Calculated properties

Calculations on perovskite AlNTi<sub>3</sub> with r²SCAN yield a density ρ of 4.41 g/cm3, an E<sub>compound</sub> − E<sub>competing</sub> phases of 54 meV atom⁻¹, a cohesive energy E<sub>c</sub> of 5.51 eV atom⁻¹ and a D(E<sub>F</sub>) of 0.78 per eV per atom.

Calculations on In3SbSe6 in P21/m with r2SCAN+rVV10 shifted to the HSE06 gap yield a theoretical absorption onset relative to the band gap of 0.27 eV, a direct optical absorption onset E<sub>onset</sub> at 10 μm⁻¹ of 1.63 eV, a coefficient of direct absorption for 589 nm light of 22 per μm and a photovoltaic efficiency limit of a 0.5 μm film from direct optical transitions of 25.4 %.

With r2SCAN with HSE06 band edges, we obtain for La on Ca's site in CaF2 in Fm-3m (in the growth that favours it most) (remark: further charges may be stable) a formation energy at the VBM for charge state +1 of -6.90 eV.

Calculations on Mo2CrB2 in Immm with r²SCAN yield a shortest B–B bond length of 1.81 angstrom, a distance between the nearest chromium and boron atoms of 2.13 angstrom and a distance between the nearest molybdenum and boron atoms of 2.32 angstrom.

Calculations on Cu<sub>Si</sub> in a-Si<sub>3</sub>N<sub>4</sub> (site-averaged) with HSE (remark: this method failed its lab check in oxides; a learned potential made the glass) yield an acceptor level (0/-) above E<sub>v</sub> of 1.15 eV, an acceptor level (0/-) below E<sub>c</sub> of 3.06 eV, a double acceptor level (-/2-) above E<sub>v</sub> of 1.46 eV, a double acceptor level (-/2-) below E<sub>c</sub> of 2.75 eV, a triple acceptor level (2-/3-) above E<sub>v</sub> of 3.01 eV and a triple acceptor level (2-/3-) below E<sub>c</sub> of 1.19 eV.

With r²SCAN, we obtain for Pd<sub>4</sub>SiSr<sub>4</sub> in P4<sub>2</sub>/n a plasma energy ħω_p of 2.47 eV, a root-mean-square Fermi velocity of 3.71 ×10⁵ m/s, a figure of merit ρ<sub>0λ</sub> of 31.6 ×10⁻¹⁶ Ω m², a plasma frequency along the direction where it is lowest of 2.44 eV, a largest intraband plasma frequency of 2.49 eV and a resistivity–mean free path product along the best axis of 31.2 ×10⁻¹⁶ Ω m².

Calculations on CeRhIrGe2 in P4/nmm with r²SCAN yield a density of states at the Fermi level with spin-orbit coupling of 0.70 per eV per atom.

With r²SCAN, we obtain for Pd<sub>8</sub>Se<sub>2</sub>Te in C2/m a V<sub>zz</sub>(Te) of -3.96 ×10²¹ V/m², an electric field gradient asymmetry η at the tellurium nucleus of 0.47, a V<sub>zz</sub>(Se) of 3.77 ×10²¹ V/m² and an electric field gradient asymmetry η at the selenium nucleus of 0.61.